[DFT (r2SCAN)] CeN in Fm-3m: average Bader volume per Ce atom = 18.2 Å^3, average Bader volume per N atom = 14.6 Å^3
[r2SCAN+rVV10] Na3LuI6 in C2: average Bader volume per Na atom = 10.0 Å^3, average Bader volume per Lu atom = 15.3 Å^3, average Bader volume per I atom = 53.2 Å^3